Computed values

compound; symmetry; method; volume of the unit cell (12 atoms) [Å³]; volume per atom [Å³]
BaSrTe2O8; P-3m1, no. 164; LDA; 232.9; 19.41